r2SCAN run on CuGa₃P₂Se₂ (P-4m2), (001) surface (remark: may be polar) finished: surface energy = 1.16 J/m²
r2SCAN run on Ca2Pd3Ga4 (Fmmm) finished: volume = 18.9 Å³ per atom
HSE06 with spin–orbit coupling run on CRh₃Sc (Pm-3m), free carriers (electrons) finished: highest power factor over relaxation time (300 K) = 8.2 ×10¹⁰ W/(m K² s), highest power factor over relaxation time (600 K) = 22 ×10¹⁰ W/(m K² s), highest power factor over relaxation time (900 K) = 38 ×10¹⁰ W/(m K² s)
HSE06 run on Al₂H₄O₉Si₂ (Cc) finished: calculated least direct gap = 7.23 eV
r2SCAN run on Al₄Co₅Si (P4/mmm) finished: volume = 11.1 Å³ per atom
CAM-B3LYP run on In₂S₃ (indium sulfide) (Cc), -3% strain applied along the [010] axis finished: calculated smallest direct gap = 5.394 eV [measured: unstrained In2S3 (β, tetragonal, spinel type, I41/amd): smallest direct gap = 2.03 eV]
r2SCAN+DMFT at 600 K with a fixed double counting, paramagnetic run on CuNi₄Pd₄ (I4/mmm) finished: paramagnet's gap by DMFT = 0.0 eV, largest instantaneous local moment along one axis by DMFT = 1.06 μB, paramagnet's largest lasting local moment along one axis by DMFT = 0.50 μB
r2SCAN run on Ag₂Au₆Pd (C2/m) finished: states at Fermi level with spin-orbit coupling = 0.28 per eV per atom
HSE06 with spin–orbit coupling run on Na3BO3 (P21/c), electrons finished: highest power factor over relaxation time (300 K) = 3.0 ×10¹⁰ W/(m K² s), highest power factor over relaxation time (600 K) = 8.3 ×10¹⁰ W/(m K² s), highest power factor over relaxation time (900 K) = 15 ×10¹⁰ W/(m K² s)
HSE06 run on GeS₈V₄ (F-43m), (100) surface, top layer 2 S, then 2 S and 2 V, from the bulk band edges finished: surface ionization energy = 5.95 eV
r2SCAN run on F₈Sr₂Zr (C2/m) finished: electrons per atom (filled shells, Zr 4d) = 1.4, band centre from the valence band top (filled shells, Zr 4d) = -3.18 eV, electrons per atom (filled shells, F 2p) = 5.7, band centre from the valence band top (filled shells, F 2p) = -1.46 eV
PBEsol run on CuF₆LiV (P312) finished: density of states within about 0.2 eV of the Fermi level = 0.684 states/eV per atom, spin polarisation near the Fermi level = 100 %, largest spin moment on one atom = 1.360 μB
HSE06 with spin–orbit coupling run on Y2GeTaN5 (Cmc21), holes finished: Seebeck coefficient at 300 K (doping 1e+18 per cm³) = 468 μV/K, Seebeck coefficient at 300 K (doping 1e+19 per cm³) = 274 μV/K, Seebeck coefficient at 300 K (doping 1e+20 per cm³) = 112 μV/K, Seebeck coefficient at 300 K (doping 1e+21 per cm³) = 46 μV/K
HSE06 run on FeAmI6 (C2/m) finished: sizes of the largest moments within atomic spheres (Am) = 5.90 μB, sizes of the largest moments within atomic spheres (Fe) = 3.97 μB, sizes of the largest moments within atomic spheres (I) = 0.14 μB
r2SCAN+rVV10 shifted to the HSE06 gap run on Br₅GeNaRb₂ (Cmc2₁) finished: refractive index at 589 nm (along a) = 2.01, refractive index at 589 nm (along b) = 1.95, refractive index at 589 nm (along c) = 1.93
Stillinger-Weber (force field) run on Cd3HgSe4 (R3m) finished: lowest optical phonon at the zone centre (negative if imaginary) = 40.78 cm⁻¹